According to HSEsol, CuAg4Sn intermetallic [C2/m] has a near-Fermi-level density of states (DOS, window half-width ≈ 0.2 eV) of 0.201 states/eV per atom.

At the r2SCAN+SOC level, Zn2Cu3Ge (zinc copper germanide) [R-3m] shows a near-Fermi-level density of states (DOS, window half-width ≈ 0.2 eV) of 0.260 states/eV per atom.

According to r2SCAN meta-GGA, a (001) thin film of LaCoGe2 (lanthanum cobalt germanide) (thickness ~8 Å, Ni replacing the outermost Co atoms) has a near-Fermi-level density of states (DOS, window half-width ≈ 0.2 eV) of 0.549 states/eV per atom.

At the r2SCAN+D3(BJ) level, TaWS4 (tantalum tungsten sulfide) [P-6m2] shows a near-Fermi-level density of states (DOS, window half-width ≈ 0.2 eV) of 0.379 states/eV per atom.

At the HSEsol+SOC level, MgScAu2Si2 (magnesium scandium gold silicide) [P-6m2] shows a near-Fermi-level density of states (DOS, window half-width ≈ 0.2 eV) of 0.258 states/eV per atom.

At the BEEF-vdW level, LaY3Ag2 intermetallic [P4/mmm] (ε_[110] = +1.2%, uniaxial) shows a near-Fermi-level density of states (DOS, window half-width ≈ 0.2 eV) of 1.277 states/eV per atom, a strain energy per atom of 0.733 meV per atom and a uniaxial tensile stress (negative in compression) of 0.694 GPa.

At the DFT-LDA level, rutile TaO2 [P42/mnm] (-3.6% biaxial strain in the (110) plane) shows a near-Fermi-level density of states (DOS, window half-width ≈ 0.2 eV) of 0.335 states/eV per atom.

At the BLYP level, CoB (cobalt boride) [Pnma] (+3% biaxial strain parallel to (010)) shows a near-Fermi-level density of states (DOS, window half-width ≈ 0.2 eV) of 0.534 states/eV per atom, a strain energy per atom of 17.08 meV per atom and an average in-plane normal stress (+ tensile, − compressive) of 10.96 GPa.

At the HISS+SOC level, La2Ni3Ge (lanthanum nickel germanide) [P-6m2] (-0.5% biaxial strain parallel to (0001)) shows a near-Fermi-level density of states (DOS, window half-width ≈ 0.2 eV) of 0.393 states/eV per atom, a strain energy per atom of 0.469 meV per atom and an average in-plane normal stress (+ tensile, − compressive) of -1.022 GPa.

According to DFT (PBEsol), B2 PbTe (4.5 GPa) has a near-Fermi-level density of states (DOS, window half-width ≈ 0.2 eV) of 0.632 states/eV per atom and a mean Fermi velocity ⟨vF⟩ of 7.553 10⁵ m/s.

At the vdW-DF2 level, In3SbTe2 [Immm] (2 GPa) shows a near-Fermi-level density of states (DOS, window half-width ≈ 0.2 eV) of 0.366 states/eV per atom.

According to BEEF-vdW, Ba3Zn2Sn2Pb2 intermetallic [Cm] has a near-Fermi-level density of states (DOS, window half-width ≈ 0.2 eV) of 0.282 states/eV per atom.

According to WC, YLuSb (yttrium lutetium antimonide) [P4/nmm] (lattice fixed to that of YScSb) has a near-Fermi-level density of states (DOS, window half-width ≈ 0.2 eV) of 0.719 states/eV per atom.

At the LDA (VWN) level, RhPdCuAl intermetallic [F-43m] (6 GPa) shows a near-Fermi-level density of states (DOS, window half-width ≈ 0.2 eV) of 0.272 states/eV per atom and a mean Fermi velocity ⟨vF⟩ of 6.379 10⁵ m/s.

According to DFT-LDA, V2Cr3 [I4/mmm] has a near-Fermi-level density of states (DOS, window half-width ≈ 0.2 eV) of 0.645 states/eV per atom.

At the r2SCAN meta-GGA level, SnSeTe [P63mc] (on the lattice of TiSeTe) shows a near-Fermi-level density of states (DOS, window half-width ≈ 0.2 eV) of 0.473 states/eV per atom.

At the DFT (PBEsol) level, V6NO [R-3] (lattice fixed to that of Ti6NO) shows a near-Fermi-level density of states (DOS, window half-width ≈ 0.2 eV) of 1.262 states/eV per atom.

At the r2SCAN+SOC level, the (100) surface of W3Si4 [I4/mmm] (4.8 Å film) shows a near-Fermi-level density of states (DOS, window half-width ≈ 0.2 eV) of 0.617 states/eV per atom.

At the DFT (PBEsol) level, AuSn2Sb [R-3m] (+3% biaxial strain in the (0001) plane) shows a near-Fermi-level density of states (DOS, window half-width ≈ 0.2 eV) of 0.458 states/eV per atom, a mean Fermi velocity ⟨vF⟩ of 9.172 10⁵ m/s, a strain energy per atom of 4.425 meV per atom and an average in-plane normal stress (+ tensile, − compressive) of 1.233 GPa.

At the r2SCAN meta-GGA level, MnFe5 intermetallic [Amm2] shows a near-Fermi-level density of states (DOS, window half-width ≈ 0.2 eV) of 1.082 states/eV per atom, an electron spin polarization in an energy window around EF of -46.24 % and a maximum spin magnetic moment on a single atom of 2.901 Bohr magnetons.

At the MS-PBEl level, TaRhAu2 intermetallic [P4/mmm] shows a near-Fermi-level density of states (DOS, window half-width ≈ 0.2 eV) of 1.105 states/eV per atom and a mean Fermi velocity ⟨vF⟩ of 2.741 10⁵ m/s.

According to WC, BaRhCoSb2 [I-4m2] has a near-Fermi-level density of states (DOS, window half-width ≈ 0.2 eV) of 0.638 states/eV per atom, an electron spin polarization in an energy window around EF of -1.18 % and a maximum spin magnetic moment on a single atom of 1.231 Bohr magnetons.

At the DFT (PBEsol) level, Ba2Ni3O5 (barium nickel oxide) [Cmmm] shows a near-Fermi-level density of states (DOS, window half-width ≈ 0.2 eV) of 0.742 states/eV per atom, an electron spin polarization in an energy window around EF of -40.55 % and a maximum spin magnetic moment on a single atom of 0.261 Bohr magnetons.

At the HSE06 hybrid DFT level, Ru3CoAl4 intermetallic [I4/mmm] (+1.5% biaxial strain parallel to (110)) shows a near-Fermi-level density of states (DOS, window half-width ≈ 0.2 eV) of 0.372 states/eV per atom.

According to rMS-RPBEl, a (110) film of MgRu2Al3 (about 9 Å thick (on the ordered crystal's own axes)) has a near-Fermi-level density of states (DOS, window half-width ≈ 0.2 eV) of 0.484 states/eV per atom.

According to mBEEF, the (10-11) facet of RhPt2Sn4 intermetallic [R-3m] (film thickness 3.6 Å) (remark: doubtful: the k-mesh, or the interpolation on it, may be too coarse) has a near-Fermi-level density of states (DOS, window half-width ≈ 0.2 eV) of 0.561 states/eV per atom.

According to DFT (PBEsol), NbIr2 intermetallic [Cmcm] (lattice fixed to that of CrIr2) has a near-Fermi-level density of states (DOS, window half-width ≈ 0.2 eV) of 0.703 states/eV per atom.

At the DFT-LDA level, TiPd2 intermetallic [Immm] shows a near-Fermi-level density of states (DOS, window half-width ≈ 0.2 eV) of 0.555 states/eV per atom and a mean Fermi velocity ⟨vF⟩ of 3.786 10⁵ m/s.

According to HSE06 hybrid DFT, Pt4Ge (platinum germanide) [P-1] has a near-Fermi-level density of states (DOS, window half-width ≈ 0.2 eV) of 0.438 states/eV per atom.

According to DFT (PBEsol), Hf5ZrGa2N2 (hafnium zirconium gallium nitride) [Amm2] has a near-Fermi-level density of states (DOS, window half-width ≈ 0.2 eV) of 0.499 states/eV per atom, a G_Hill of 102.5 GPa, an isotropic Young's modulus in the Voigt–Reuss–Hill (VRH) scheme of 255.4 GPa, a Voigt-Reuss-Hill Poisson ratio ν_VRH of 0.246, a longitudinal sound velocity vl (polycrystalline) of 5.068 km s⁻¹ and a transverse acoustic velocity vT in polycrystalline form of 2.942 km s⁻¹.

According to HSE06 hybrid DFT, the β-Nb2C(11-20) surface (film thickness 5.4 Å) has a near-Fermi-level density of states (DOS, window half-width ≈ 0.2 eV) of 0.556 states/eV per atom.

According to HSE06 hybrid DFT, AgAu2CuIn2 intermetallic [P3m1] has a near-Fermi-level density of states (DOS, window half-width ≈ 0.2 eV) of 0.194 states/eV per atom.